Calculated properties

crystal; symmetry; theory; result
Cd2 S1 Se1; P3m1; PBE+D3(BJ); conventional cell volume (4 atoms) 106.7 Å³
Co4 Cu1 In3; P3m1; MACE-MPA-0 (machine-learned potential); "unit-cell volume (Z = 1) 124.2 Å³; volume per atom 15.53 Å³"
SrCuTaS4; P21/m; r2SCAN+rVV10; volume of the unit cell (14 atoms) 341.0 Å³
NiTi(BO3)2; R-3; r2SCANh; "cell volume (hexagonal axes) 265.8 Å³; number of formula units Z 3"